Calculated properties

Crystal & Space group & Theory & Calculated E$_{gap}$ [eV] \\
\hline
Ba3 Bi3 Sc1 & C2/m & HSE06 & 1.2 \\
Bi4SnSiO10 & Cm & HSE06 & 3.7 \\